Calculated properties

Within SCAN+rVV10, Fe3Si2 (No. 166) (remark: other calculations of this phase find no net moment) is found to have a magnetic moment per formula unit of 5.24 μB.
Within r²SCAN+rVV10, Cr(NH3)4ICl2 (C2/m) is found to have a magnetic moment of 0.00 μB/formula unit.
BiPbCsS3 (No. 156) was studied in r²SCAN, where its magnetic moment equals 0.00 μB/formula unit.
HgMg3Se3S (No. 160) was studied in r²SCAN+rVV10, where its net magnetic moment equals 0.00 μB/formula unit.